Simulation summary

1. CeFeSi [No. 129]: DFT (r2SCAN) modulus of rigidity (G) 37.3 GPa, Young's modulus of elasticity 92.1 GPa, Poisson's ratio σ 0.23, crystal density 6.58 g/cm3, incompressibility K 57.6 GPa, A^U 2.4
2. AgCd2AlS4 [No. 121]: r²SCAN+rVV10 modulus of rigidity (G) 18 GPa, Young's modulus of elasticity 49 GPa